First-principles data

Calculations on a BiSn electrode on amorphous Al2O3 with r²SCAN (remark: a learned potential made the glass; this method failed a lab check: effective work function on HfO₂) yield an effective work function of 4.164 eV.

Calculations on a PtRu electrode on amorphous HfO2 with r²SCAN (remark: a learned potential made the glass; this method failed a lab check: effective work function on HfO₂) yield an effective work function of 4.768 eV.

Calculations on an AgMn electrode on amorphous HfO2 with r²SCAN (remark: a learned potential made the glass; this method failed a lab check: effective work function on HfO₂) yield an effective work function of 3.95 eV.

Calculations on largely disordered Lu3Nb on amorphous ZrO2 with r²SCAN (remark: a learned potential made the glass; this method failed its lab check) yield an effective work function of 3.466 eV.

With r²SCAN, we obtain for a HfIr electrode on amorphous Al2O3 (remark: a learned potential made the glass; this method failed a lab check: effective work function on HfO₂) an effective work function of 4.090 eV.

Calculations on a Pt3Be electrode on amorphous SiO2 with r²SCAN (remark: a learned potential made the glass) yield an effective work function of 5.00 eV, a work function of the parted electrode of 5.27 eV and a unrelaxed work of separation of 0.544 J/m².

Calculations on crystalline Sc on amorphous ZrO2 with r²SCAN (remark: a learned potential made the glass; this method failed its lab check) yield an effective work function of 3.345 eV.

With r²SCAN, we obtain for a largely disordered Zn3Zr electrode on amorphous ZrO2, with 4.5 O/nm² at the interface (remark: a learned potential made the glass; this method failed its lab check) an effective work function of 3.713 eV.

Calculations on a largely disordered Zn3Ir electrode on amorphous ZrO2, with 7 O/nm² at the interface with r²SCAN (remark: a learned potential made the glass; this method failed its lab check) yield an effective work function of 4.848 eV.

Calculations on Re3Pb on amorphous HfO2 with r²SCAN (remark: a learned potential made the glass; this method failed a lab check: effective work function on HfO₂) yield an effective work function of 4.477 eV.